ScB7N8 (P-6m2) by r2SCAN+D3(BJ) -> volume of the unit cell (Z = 1) 157.5 Å³
Sc4GeP2Se (P4/mmm) by r2SCAN -> volume of the unit cell (8 atoms) 157.4 Å³
PrTl2 (Cmmm) by r2SCAN -> volume of the unit cell 346.6 Å³, number of formula units Z 4
HfTi3N4 (R-3m) by PET-MAD-S 1.6 (machine-learned potential) -> volume of the unit cell (hexagonal axes) 241.9 Å³, number of formula units Z 3
Ca2NiV2O9 (P-1) by r2SCAN+U -> volume of the unit cell 355.6 Å³, number of atoms in the cell 28, volume per atom 12.70 Å³
ReOsB4 (Amm2) by r2SCAN -> volume of the unit cell 324.7 Å³, number of atoms in the cell 36, volume per atom 9.020 Å³
K4ScPu3S8 (R-3m) by r2SCAN+rVV10 -> volume of the unit cell (hexagonal axes) 1236 Å³, number of formula units Z 3, volume per atom 25.74 Å³
La10CuAu (I4/mmm) by SevenNet-l3i5 (machine-learned potential) (remark: doubtful: it relaxed to a cell whose proportions differ from the given one's by over 8%) -> volume of the unit cell 807.2 Å³, number of formula units Z 2, volume per atom 33.63 Å³
Ir2GaAl (P4/mmm) by r2SCAN -> volume of the unit cell (4 atoms) 54.49 Å³, volume per atom 13.62 Å³
Cs2PdI2Br4 (I4/mmm) by r2SCAN+rVV10 -> volume of the unit cell (18 atoms) 629.1 Å³, volume per atom 34.95 Å³
NaTl3Br4 (Cmmm) by r2SCAN -> volume of the unit cell 556.5 Å³, number of atoms in the cell 16
Hg2PF (R3m) by SevenNet-l3i5 (machine-learned potential) -> volume of the unit cell (hexagonal axes) 297.9 Å³, number of formula units Z 3, volume per atom 24.82 Å³
Ba4ZnO (Cmcm) by r2SCAN -> volume of the unit cell (24 atoms) 1083 Å³
Li4Mn3Ge2P6 (C222) by r2SCAN -> volume of the unit cell 533.1 Å³, number of atoms in the cell 30
AlAuB4 (P6/mmm) by mBEEF -> volume of the unit cell 55.95 Å³, number of atoms in the cell 6
MoAlB MAB phase (Cmcm) by LDA -> volume of the unit cell 134.0 Å³, number of formula units Z 4